Computed values

SrPtSn (space group C2/m, no. 12)
functional: DFT-r2SCAN
energy above hull (E_hull): 40 meV atom⁻¹
atomisation energy per atom: 4.47 eV/atom
density of states at the Fermi level: 0.42 per eV per atom
Sommerfeld parameter γ from the bare DOS at E_F: 2.94 mJ/(mol K²)
mass density: 8.31 g/cc
energy of formation including the spin-orbit interaction: -0.868 eV/atom

CaIrSb (space group Pnma, no. 62)
functional: DFT-r2SCAN
energy above hull (E_hull): 20 meV atom⁻¹
atomisation energy per atom: 4.68 eV/atom
density of states at the Fermi level: 0.47 per eV per atom
Sommerfeld parameter γ from the bare DOS at E_F: 3.33 mJ/(mol K²)
mass density: 9.07 g/cc
energy of formation including the spin-orbit interaction: -0.745 eV/atom